DFT results

Within r2SCAN, for the best-conducting or the mean polarisation, Sr₃Pd₂P₃ (Cmcm, No. 63) (remark: above a zero of ε1 at 1.17 eV that is too damped to count) is found to have a first plasmon energy E_p (best-conducting or mean polarisation) of 14.19 eV.
Within r2SCAN+rVV10, for the best-conducting or the mean polarisation, ScNi (Pm-3m) (remark: above a zero of ε1 at 2.05 eV that is too damped to count) is found to have a first plasmon energy E_p (best-conducting or mean polarisation) of 13.45 eV.